- Mo2SSe3 (space group P3m1): rev-vdW-DF2 volume of the unit cell (6 atoms) 118.7 Å³, volume per atom 19.79 Å³
- NbCoCuAl (space group F-43m): r2SCAN-L unit cell volume 214.3 Å³, number of formula units Z 4
- LiCu2TaSeS3 (space group Cm): HSE06 cell volume (Z = 2) 385.1 Å³
- Ba3SrTa2Mo2O12 (space group Pn-3m): r2SCAN unit cell volume 544.8 Å³, number of atoms in the cell 40